DFT results

| Crystal | Space group | System | Functional | Result |
|---|---|---|---|---|
| HfNiSi2Zr | C2/m | - | r2SCAN meta-GGA | average imaginary part of the interband relative permittivity (800–2500 nm) 29 |
| zinkosite (zinc sulfate) | - | (100) slab, outermost layer half a layer of Zn, subsurface 3 O, from the bulk band edges | r2SCAN meta-GGA | CBM depth below vacuum 2.6 eV |